Computed values

We ran r²SCAN on tetragonal YCoSb2 [P4/nmm] and found that its mean Bader charge (Y) is 1.68 e, its mean Bader charge (Co) is -0.32 e and its mean Bader charge (Sb) is -0.68 e. We ran PBEsol on the monoclinic Bi4In8Ga4O21(001) surface [Cm] and found that its surface energy is 0.55 J/m². We ran HSE06 on trigonal BaMg5As4 [P-3m1] and found that its electronic permittivity is 8.56, its refractive index is 2.93, its birefringence is 0.112, its reflectance below the gap is 0.241 and its electronic polarisability is 41.0 Å³ per formula unit. We ran HISS on MgScSi2 [P4/mmm] and found that its lowest optical phonon at the zone centre (negative if imaginary) is 147.2 cm⁻¹. When orthorhombic Cu2ZrTe3 [Imm2] is calculated with HSE06, the calculated smallest direct gap is 1.307 eV and the hole mass (harmonic mean over directions) is 0.464 m_e. We ran r²SCAN on tetragonal Y2CoNi3Ge4 [P-4m2] and found that its net magnetic moment is 0.00 μB per atom. When maricite sodium manganese phosphate [Pnma] is calculated with r²SCAN+U and HSE06, the static dielectric constant is 15.2. We ran r²SCAN on trigonal Mg2CdP2 [P3m1] and found that its lowest optical phonon at the zone centre (negative if imaginary) is 111.8 cm⁻¹, its mean lattice thermal conductivity at 300 K is 1.395 W/(m K), its lattice thermal conductivity across the c axis at 300 K is 1.356 W/(m K) and its mean lattice thermal conductivity at 300 K with a single isotope of each element is 1.400 W/(m K).